We ran DFT-r2SCAN on InLaOSe2 [P4/nmm, No. 129] and found that its energy above hull (E_hull) is 0.0 meV atom⁻¹, its cohesion energy is 4.89 eV per atom and its density ρ is 6.16 g/cm³. When Bi3Pd4Ba2As [P-4m2, No. 115] is calculated with r2SCAN+rVV10, the 450 nm reflectance is 31 %, the 550 nm reflectance is 40 %, the 633 nm reflectance is 54 % and the 650 nm reflectance is 56 %. We ran r2SCAN with spin–orbit coupling on holes in NbOI2 [C2] (remark: The undoped crystal's own electrons and holes change the coefficient by 10 μV/K or more up to 10¹⁹ per cm³ at 900 K, and the second set's often at heavier doping and lower temperature too. Those values, of which some even have their sign reversed, hang on the gap, and on giving electrons and holes the same relaxation time. r2SCAN usually makes a gap too narrow. HSE06 gives these bands a gap of 1.61 eV) and found that its max. power factor/τ (T = 300 K) is 14 ×10¹⁰ W/(m K² s), its max. power factor/τ (T = 600 K) is 21 ×10¹⁰ W/(m K² s) and its max. power factor/τ (T = 900 K) is 23 ×10¹⁰ W/(m K² s). When PtFeY2C [P4/mmm, No. 123] is calculated with r2SCAN with spin–orbit coupling, the MAE/V is -5.40 MJ/m³ and the E_MCA is -3.0 meV per magnetic atom.